Within r2SCAN+rVV10, Bi2B9S9 (P-3m1) (no spin) is found to have a bulk modulus of 44 GPa.

C4H8AgNO4S2 (P21/c) was studied in r2SCAN+rVV10, where its bulk modulus equals 20 GPa.

Pd2Cu3Au (Cmmm, #65) was studied in DFT (r2SCAN), where its bulk modulus equals 168 GPa.

Within DFT (r2SCAN), DyMgB5O10 (P21/c) is found to have a bulk modulus of 161 GPa.

Ta2MoB2 (P4/mbm, #127) was studied in DFT (r2SCAN), where its bulk modulus equals 294 GPa.

wurtz-kesterite Li2ZnSnS4 was studied in r2SCAN+rVV10, where its bulk modulus equals 44 GPa.

Within r2SCAN+rVV10, Ba4RhCuZn2 (P-6m2, #187) is found to have a bulk modulus of 19 GPa.

Within hybrid DFT (HSE06), Hg7In (Fm-3m, #225) is found to have a bulk modulus of 14 GPa.

Within DFT (r2SCAN), ZrCuSi2 (P4/nmm, #129) is found to have a bulk modulus of 137 GPa.

Y5Ga6 (Cmmm, #65) was studied in DFT (r2SCAN), where its bulk modulus equals 74 GPa.

Within DFT (r2SCAN), Y5Co (C2/m, #12) is found to have a bulk modulus of 43 GPa.

Ta4Nb3Mo (P4/mmm, #123) was studied in DFT (r2SCAN), where its bulk modulus equals 199 GPa.

Within DFT (r2SCAN), SrCaNI (P63mc, #186) is found to have a bulk modulus of 50 GPa.

Within DFT (r2SCAN), hexagonal close-packed Tl (non-spin-polarized) is found to have a bulk modulus of 32 GPa. Experimentally, Tl (P63/mmc) has a bulk modulus of 35.9 GPa (300 K).

Within r2SCAN+rVV10, C4H21NO6 (P21/m, #11) is found to have a bulk modulus of 16 GPa.

Within DFT (r2SCAN), CoBe2B (Pnma, #62) is found to have a bulk modulus of 207 GPa.